Crystal  Symmetry  Theory  Remark  Total magnetic moment [μB per formula unit]
BiCoCu  F-43m, no. 216  DFT-PBEsol  another spin order may be lower  0.79
CaPd2  P63/mmc  DFT-r2SCAN  -  0.00
CuMg4Ni2O8  P-1  DFT-r2SCAN  -  0.00
Mn4Si3  I222, no. 23  DFT-r2SCAN  -  10.81
Ba6O21TaTlZr6  R-3, no. 148  DFT-r2SCAN  -  0.00
RhTi3  Fm-3m, no. 225  DFT-PBEsol  not the ground state  0.54
Cu2FeSb2W  P4mm, no. 99  DFT-PBEsol  -  0.00
Ce4B2Cl5  Immm  DFT-r2SCAN  -  0.00
Ta4W  I4/m, no. 87  DFT-PBEsol  -  0.00
Br2Cl2Se  P2/c, no. 13  r²SCAN+rVV10  -  0.00
CrPTa  P4/nmm, no. 129  DFT-r2SCAN  -  0.00
CuYZn  Pnma, no. 62  DFT-r2SCAN  -  0.00